First-principles data

formula, symmetry, system, method, result
C5CrSi3Ti, P3m1, -0.5% biaxial strain in the (0001) plane, CHGNet 0.3.0 (machine-learned potential), softest optical mode frequency at q = 0 (negative if unstable) 76.43 cm⁻¹
CaRh3B2, P6/mmm, "(10-10) surface, sites: 1", "RPA, on RPBE's structures", ΔE_ads of CO at the RPA level -1.82 eV
silver magnesium indium selenide (AgMg2InSe4), Cm, "(010) facet, top layer AgMg2InSe4, then AgMg2InSe4, from the bulk band edges", DFT-HSE06, valence band maximum below the vacuum level 5.82 eV
film of NiSi2(111) [Fm-3m] on Si3N4(0001) [P6_3/m], -, -, r²SCAN+rVV10, shortest interatomic distance across the interface 1.78 Å; interface dipole 0.52 eV